We ran DFT (r2SCAN) on beta-NbPd3 [Pmmn] and found that its ΔE_hull is 0.0 meV per atom, its cohesive energy (E_coh) is 5.12 eV/atom, its electronic density of states at the Fermi level N(EF) is 0.40 per eV per atom, its band value of the electronic specific heat coefficient is 3.80 mJ/(mol K²) and its crystal density is 11.2 g/cm3.